At the HSE06 level, Cl on O's site in In6WO12 (R-3) (site 18f at 0.02 0.18 0.88) (remark: further charges may be stable) shows a (0/+) thermodynamic transition level above the valence band edge of 3.69 eV and a (0/+) thermodynamic transition level below the conduction band edge of 0.07 eV.
According to r²SCAN, SrCaMg (I4mm, tetragonal) has a bare plasma frequency ω_pl of 4.31 eV, an rms Fermi velocity ⟨v_F²⟩^(1/2) of 4.92 ×10⁵ m/s, a ρ_0 × λ of 14.9 ×10⁻¹⁶ Ω m², a smallest intraband plasma frequency of 4.31 eV, a largest intraband plasma frequency of 4.32 eV and a resistivity × MFP along the best axis of 14.5 ×10⁻¹⁶ Ω m².
At the r²SCAN+rVV10 level, C18H13ClN2O (P-1) shows an energy above the convex hull of 294 meV/atom, a cohesive energy (E_coh) of 5.22 eV per atom and a mass per unit volume of 1.45 g/cm^3.
At the r²SCAN level, PbMgS2 (R-3m) shows a heat of formation of -1.11 eV per atom.
At the r²SCAN+rVV10 level, CsLa2AgSe4 (Cmcm) shows an energy spacing of the two uppermost valence bands of 0.00 eV.
According to r²SCAN, Y₄Nb₂In₃C₃ (C2/c, monoclinic) has a normalized first moment of the occupied In 5p projected density of states about E_F of -2.13 eV, a n(C 2p) per atom summed over filled states of 3.2 and a normalized first moment of the occupied C 2p projected density of states about E_F of -2.92 eV.
At the r²SCAN level, Mn3Ga2Al2 (Cmmm) shows a magnetization M of 0.47 μB per atom.
At the r²SCAN level, Zr₃Cu₂AuAl₃ (P6̄2m, hexagonal) shows a G of 77.4 GPa, a tensile modulus of 195 GPa, a Poisson coefficient of 0.26, a mass per unit volume of 7.27 g/cm^3, a hydrostatic bulk modulus of 135 GPa and a Ranganathan–Ostoja-Starzewski anisotropy index of 0.30.
At the r²SCAN level, the 99Ru Mössbauer spectrum of Ru₂O₅ (C2/c, monoclinic) shows a Ru isomer shift δ (vs. Ru metal) of 0.03 mm/s, a quadrupolar coupling constant at the Ru nucleus of 0.22 mm/s, a V_zz(Ru) of 2.84 ×10²¹ V/m² and an EFG asymmetry parameter η at the Ru site of 0.84.
At the r²SCAN level, K₂NiP₂ (Cmcm, orthorhombic) (at a temperature of 300 K) shows a median phonon mean free path for heat conduction of 12 nm, a median heat-carrier speed of 2.3 km s⁻¹ and a median phonon scattering time for heat-carrying modes of 5.1 ps.
At the PBEsol with spin–orbit coupling level, TiOsP (P6̄2m, hexagonal) shows a ρ(300 K) of 190.0 μΩ cm.
At the r²SCAN level, La₂Rh₅C₃ (P4/mbm, tetragonal) shows an average interband dielectric loss factor ε″ over the 800–2500 nm band of 32.
At the rVV10 level, zirconium tin carbide MAX phase shows a heat of formation of -0.74 eV per atom.
At the r²SCAN shifted to the HSE06 gap level, Li₄P₂O₈·4H₂O (P2₁/c, monoclinic) shows a b-axis refractive index at 589 nm of 1.49, a refractive index at 8° from [001] at a wavelength of 589 nm of 1.49 and a RI at 589 nm (almost normal to the bc plane) of 1.54.
At the r²SCAN level, YCuHfS₄ (Imma, orthorhombic) shows an rms atomic displacement of yttrium per Cartesian direction at 0 K of 0.041 Å, an rms atomic displacement of copper per Cartesian direction at 0 K of 0.054 Å, an rms atomic displacement of hafnium per Cartesian direction at 0 K of 0.034 Å and an rms atomic displacement of sulfur per Cartesian direction at 0 K of 0.050 Å.
At the r²SCAN+SOC level, SrCd₂Pt (Cmcm, orthorhombic) shows a calculated energy gap of 0.00 eV.